Simulation summary

* tetragonal SnNbY (space group P4/nmm): PBEsol+DMFT electronic specific heat coefficient Cel/T 10.440 mJ/(mol K²)
* rhombohedral VFeF₆ (space group R3̄): r2SCAN+U S_vib at 50 K 9.6 J/(mol K), S_vib at 100 K 42.4 J/(mol K), S_vib at 200 K 116.0 J/(mol K), S_vib at 298 K 176.8 J/(mol K), S_vib at 600 K 301.6 J/(mol K), S_vib at 1000 K 400.8 J/(mol K)